We ran DFT (r2SCAN) on KLaO₂ (Fd3̄m, cubic) and found that its unit cell volume (64 atoms) is 1178 Å³ and its volume per atom is 18.40 Å³.
When beta-tin Si (I4₁/amd, tetragonal) is calculated with DFT (PBEsol), the unit cell volume is 60.04 Å³ and the number of atoms in the cell is 4.
We ran DFT (r2SCAN) on YRuSi (P4/nmm, tetragonal) and found that its unit cell volume (6 atoms) is 115.0 Å³ and its volume per atom is 19.17 Å³.
When Li₃ScBr₆ (C2/m, monoclinic) is calculated with DFT (r2SCAN), the unit cell volume is 503.0 Å³ and the number of formula units Z is 2.